Calculated properties

formula; symmetry; method; result
tetragonal lutetium protactinium oxide LuPaO4; P42/mmc; HSE06; "cell volume V 299.0 Å³; number of formula units Z 4"
KCuO; I4/mmm; r2SCAN; "cell volume V (24 atoms) 470.4 Å³; volume per atom 19.60 Å³"
Y13Rh4Sb9Te4; R3; r2SCAN; cell volume V (hexagonal axes, Z = 3) 2502 Å³
rhombohedral scandium titanium nitride Sc4TiN5; R-3m; r2SCAN; "cell volume V (hexagonal axes) 327.6 Å³; number of formula units Z 3"